First-principles data

Task: estimate the r2SCAN+rVV10 result for K2LiLuAs2 in Ibam, orthorhombic.
Answer: electric field gradient (EFG) Vzz at arsenic nuclei 7.82 ×10²¹ V/m², quadrupole asymmetry parameter for arsenic 0.27, As quadrupolar coupling constant CQ (absolute value) 58.8 MHz and highest As NQR frequency 29.8 MHz

Q: What does r2SCAN+rVV10 give for AgCu2AsTe4 in I-42m, tetragonal?
A: The electric field gradient (EFG) Vzz at silver nuclei is 2.26 ×10²¹ V/m², the quadrupole asymmetry parameter for silver is 0.00, the electric field gradient (EFG) Vzz at copper nuclei is -0.83 ×10²¹ V/m², the quadrupole asymmetry parameter for copper is 0.00, the Cu quadrupolar coupling constant CQ (absolute value) is 4.39 MHz and the highest Cu NQR frequency is 2.20 MHz.

Task: estimate the r²SCAN result for ZrW6Mo5 in Immm.
Answer: electric field gradient (EFG) Vzz at zirconium nuclei -1.42 ×10²¹ V/m², quadrupole asymmetry parameter for zirconium 0.72, Zr quadrupolar coupling constant CQ (absolute value) 6.05 MHz and highest Zr NQR frequency 1.68 MHz

Task: estimate the r²SCAN result for Sr2LaGaO5 in Fmmm, orthorhombic.
Answer: electric field gradient (EFG) Vzz at lanthanum nuclei -10.8 ×10²¹ V/m², quadrupole asymmetry parameter for lanthanum 0.37, La quadrupolar coupling constant CQ (absolute value) 53.9 MHz, highest La NQR frequency 11.4 MHz, electric field gradient (EFG) Vzz at gallium nuclei -4.53 ×10²¹ V/m² and quadrupole asymmetry parameter for gallium 0.12

Q: What does r²SCAN give for ScZnAl in P-6m2?
A: The electric field gradient (EFG) Vzz at scandium nuclei is -3.10 ×10²¹ V/m², the quadrupole asymmetry parameter for scandium is 0.00, the Sc quadrupolar coupling constant CQ (absolute value) is 16.5 MHz, the highest Sc NQR frequency is 3.54 MHz, the electric field gradient (EFG) Vzz at zinc nuclei is 5.96 ×10²¹ V/m² and the quadrupole asymmetry parameter for zinc is 0.00.

Task: estimate the r2SCAN+rVV10 result for K3DyBi2Se6 in C2/m, monoclinic.
Answer: electric field gradient (EFG) Vzz at bismuth nuclei -2.30 ×10²¹ V/m², quadrupole asymmetry parameter for bismuth 0.03, Bi quadrupolar coupling constant CQ (absolute value) 23.5 MHz and highest Bi NQR frequency 3.92 MHz

Task: estimate the r²SCAN result for Mg3Rh3Bi in R-3m, rhombohedral.
Answer: electric field gradient (EFG) Vzz at magnesium nuclei 2.53 ×10²¹ V/m², quadrupole asymmetry parameter for magnesium 0.39, Mg quadrupolar coupling constant CQ (absolute value) 12.2 MHz, highest Mg NQR frequency 3.55 MHz, electric field gradient (EFG) Vzz at rhodium nuclei -3.58 ×10²¹ V/m² and quadrupole asymmetry parameter for rhodium 0.85

Q: What does r²SCAN give for PbAs2O6 in P-31m, trigonal?
A: The electric field gradient (EFG) Vzz at oxygen nuclei is -11.7 ×10²¹ V/m², the quadrupole asymmetry parameter for oxygen is 0.78, the O quadrupolar coupling constant CQ (absolute value) is 7.21 MHz and the highest O NQR frequency is 1.98 MHz.